formula	space group	functional	conventional cell volume (Z = 1) [Å³]
Ba$_{2}$NbPbO$_{6}$ (barium niobium lead oxide)	P4/mmm	GGA-PBEsol	153.0